Formula & Space group & System & Functional & Remark & Result \\
\hline
GaY$_{2}$Lu$_{2}$N$_{5}$ & R$\bar{3}$m & - & PBE0 & - & compression modulus 185 GPa \\
BiYBa & I4/mmm & - & r²SCAN+rVV10 & - & compression modulus 37 GPa \\
Sn$_{4}$Pt$_{3}$Se$_{4}$ & P1 & - & r²SCAN+rVV10 & - & E$_{exf}$ 28.4 meV Å⁻²; exfoliation energy E$_{exf}$ (dispersion term omitted) 10.8 meV Å⁻² \\
AgCrHfS4 & Imma & - & DFT (r2SCAN) & - & convex hull distance ΔE$_{hull}$ 3 meV/atom; atomization energy per atom 4.70 eV/atom; density 5.43 g cm⁻³; formation energy E$_{f}$ calculated with spin–orbit coupling (SOC) -1.193 eV/atom \\
TlCsSiS$_{3}$ & P$\bar{1}$ & - & r²SCAN+rVV10 & - & electron effective mass at 13° from the normal to the ac plane 0.69 m_e; m$_{e}$* at 14° from [111] 1.5 m_e; m$_{e}$* at 8° from [10$\bar{1}$] 2.3 m_e \\
SnAlLa & P$\bar{6}$m2 & - & DFT (PBEsol) & - & softest optical mode frequency at q = 0 (negative if unstable) -42.29 cm⁻¹ \\
BaO & P6$_{3}$/mmc & - & DFT (LDA) & - & volume per atom 23.8 A^3/atom \\
MgScTi6N8 & Fm-3m & - & DFT (r2SCAN) & - & magnetization M 0.00 μB/atom \\
Ca$_{4}$TeSF$_{4}$ & Cmmm & under uniaxial strain of +2.4% in the [010] direction, other dimensions fixed & B3PW91 & - & theoretical E$_{gap}$ 3.64 eV \\
Ba$_{2}$S$_{3}$ & I4$_{1}$md & - & r²SCAN+rVV10 and r²SCAN & signs depend on the cell's orientation & piezoelectric strain tensor component d$_{15}$ -52.2 pC/N; piezoelectric strain tensor component d$_{31}$ -3.9 pC/N; piezoelectric strain tensor component d$_{33}$ 4.3 pC/N \\
MoGeAs & C2/m & - & DFT (r2SCAN) & - & occupation n_4d per Mo atom 5.4; centre of gravity of the occupied Mo 4d states with respect to the Fermi energy -2.33 eV; occupation n_4s per Ge atom 1.4; centre of gravity of the occupied Ge 4s states with respect to the Fermi energy -8.32 eV; occupation n_4p per Ge atom 2.6; centre of gravity of the occupied Ge 4p states with respect to the Fermi energy -2.96 eV \\
PdCs$_{3}$H$_{7}$ & P4/mbm & - & DFT (r2SCAN) & - & n-type DOS effective mass 0.84 m_e; effective density of states in the conduction band at 300 K 1.9e+19 cm^-3; energy offset of the second conduction band from the first 0.33 eV; effective hole mass 0.82 m_e; valence-band density-of-states effective mass 0.79 m_e; hole effective density of states (Nv) at 300 K 1.8e+19 cm^-3 \\
NiCu$_{3}$S$_{4}$ & I$\bar{4}$2m & - & DFT (r2SCAN) & - & maximum ρλ over the transport axes 15.0 ×10⁻¹⁶ Ω m²; spin polarization of the current 57 % \\
ScYLi$_{2}$Te$_{4}$ & P2/m & - & r²SCAN+rVV10 & - & n-type DOS effective mass 1.1 m_e; effective density of states in the conduction band at 300 K 3.1e+19 cm^-3; energy offset of the second conduction band from the first 0.02 eV; effective hole mass 0.50 m_e; valence-band density-of-states effective mass 1.1 m_e; hole effective density of states (Nv) at 300 K 3e+19 cm^-3 \\
Bi$_{2}$GeO$_{5}$ & Cm & - & DFT (r2SCAN) & - & elastic constant C$_{44}$ 8.7 GPa; elastic constant C$_{55}$ 25.2 GPa; elastic constant C$_{66}$ 42.3 GPa; elastic constant C$_{15}$ -21.7 GPa; elastic constant C$_{25}$ -2.2 GPa; elastic constant C$_{35}$ -20.5 GPa \\
FeCo$_{2}$O$_{4}$ & Imma & - & Boltzmann equation in r²SCAN & without scattering by spins & r2SCAN Boltzmann-transport lattice thermal conductivity anisotropy (highest/lowest direction) at 300 K 1.17; r2SCAN BTE phonon thermal conductivity κ$_{ph}$ in the direction of poorest heat conduction at 300 K 21.89 W/m-K; avg. lattice thermal conductivity (LTC) at 300 K with the r2SCAN meta-GGA 23.5 W/m-K \\